V$_2$Ta$_2$GeSi (space group P4mm, no. 99) | r2SCAN+SOC | unit cell volume: 88.96 Å³ | number of formula units Z: 1
CsCl-type indium monoselenide (space group Pm$\bar{3}$m, no. 221) | GGA-PBE | unit cell volume (Z = 1): 48.52 Å³
Rb$_2$AsOF$_5$ (space group I4mm, no. 107) | r2SCAN+D4 | volume of the unit cell (18 atoms): 308.1 Å³ | volume per atom: 17.12 Å³
Al$_3$GaIn$_2$P$_6$ (space group P31m, no. 157) | GGA-PBE | unit cell volume (Z = 1): 270.6 Å³
chalcopyrite AgAlSe2 (space group I-42d) | GGA-PBE | unit cell volume (Z = 4): 404.3 Å³
Pd$_2$Fe (space group I4/mmm, no. 139) | r2SCAN meta-GGA | unit cell volume: 86.10 Å³ | number of atoms in the cell: 6
Mn6InGaC2 (space group Fm-3m) | r2SCAN meta-GGA | conventional cell volume (40 atoms): 521.6 Å³ | volume per atom: 13.04 Å³
CuNa$_2$CsS$_2$ (space group I4/mmm, no. 139) | GGA-PBEsol | unit-cell volume: 327.9 Å³ | number of formula units Z: 2
SnZnCuCrVMg (space group Cmcm, no. 63) | r2SCAN meta-GGA | volume of the conventional unit cell (144 atoms): 2383 Å³ | volume per atom: 16.55 Å³
Rh$_3$P$_2$ (space group P$\bar{4}$m2, no. 115) | GGA-PBEsol | volume of the conventional unit cell: 68.20 Å³ | number of formula units Z: 1
InScS$_3$ (space group Cmc2$_1$, no. 36) | PET-OMat-S+D3(BJ) (machine-learned potential) | volume of the unit cell (Z = 4): 457.1 Å³
Ba (space group Im-3m) | WC | conventional cell volume (2 atoms): 116.2 Å³ | volume per atom: 58.08 Å³
B1 rubidium fluoride | r2SCAN meta-GGA | unit cell volume (8 atoms): 179.0 Å³
Hg$_4$Cd$_2$SeS$_5$ (space group P1, no. 1) | MACE-MPA-0+D3(BJ) (machine-learned potential) | conventional cell volume: 316.7 Å³ | number of atoms in the cell: 12 | volume per atom: 26.39 Å³
InGa$_2$P$_2$As (space group Imm2, no. 44) | GFN1-xTB (tight binding) | unit cell volume: 283.7 Å³ | number of atoms in the cell: 12 | volume per atom: 23.64 Å³
gadolinium ditelluride (space group P4/nmm, no. 129) | MACE-MPA-0 (machine-learned potential) | unit cell volume (Z = 2): 177.1 Å³
WHfB$_2$ (space group Amm2, no. 38) | r2SCAN meta-GGA | cell volume V (Z = 2): 90.99 Å³
ordered In$_{0.5}$Ga$_{0.5}$P$_{0.75}$Sb$_{0.25}$ (space group R3m, no. 160) | HSE06 hybrid DFT | unit cell volume (hexagonal axes, 24 atoms): 603.2 Å³
Na$_2$GeSe$_3$ (space group Cmc2$_1$, no. 36) | r2SCAN+rVV10 | volume of the unit cell: 679.0 Å³ | number of atoms in the cell: 24
wurtzite aluminum antimonide | PBE+D3(BJ) | cell volume V (4 atoms): 116.6 Å³
rock-salt lanthanum monosulfide (space group Fm$\bar{3}$m, no. 225) | DFT-LDA | unit cell volume: 192.2 Å³ | number of formula units Z: 4
W$_4$Cu$_6$S$_{11}$ (space group P3m1, no. 156) | HSEsol | unit cell volume (Z = 1): 487.2 Å³
Hg$_4$SSe$_2$Te (space group P3m1, no. 156) | PET-MAD-S 1.6 (machine-learned potential) | volume of the unit cell: 241.9 Å³ | number of formula units Z: 1
Ta10MoW (space group C2/m) | GGA-PBEsol | cell volume V: 413.4 Å³ | number of formula units Z: 2
RbCdInI4Br2 (space group C2) | r2SCAN meta-GGA | conventional cell volume (18 atoms): 765.9 Å³
HoBaLi$_3$O$_4$ (space group P2$_1$/m, no. 11) | r2SCAN meta-GGA | volume of the conventional unit cell (Z = 2): 223.9 Å³
MnCoPt2Ni2 (space group P2) | PET-OMat-S (machine-learned potential) | cell volume V (6 atoms): 77.71 Å³ | volume per atom: 12.95 Å³
InGaAs2 (space group P3m1) | PET-MAD-S 1.6 (machine-learned potential) | volume of the unit cell: 307.7 Å³ | number of atoms in the cell: 12
Mo$_3$InSeS$_2$ (space group Pm, no. 6) | r2SCAN+rVV10 | volume of the unit cell: 289.5 Å³ | number of atoms in the cell: 14 | volume per atom: 20.68 Å³
Ga2AlN2Sb (space group Cm) | HISS+SOC | cell volume V: 179.6 Å³ | number of atoms in the cell: 12
BaCaO₂ (space group R-3m, no. 166) | PBE+D3(BJ) | cell volume V (hexagonal axes): 307.0 Å³ | number of formula units Z: 3 | volume per atom: 25.58 Å³
In2PAs (space group P3m1) | PET-MAD-S 1.6 (machine-learned potential) | conventional cell volume (4 atoms): 108.2 Å³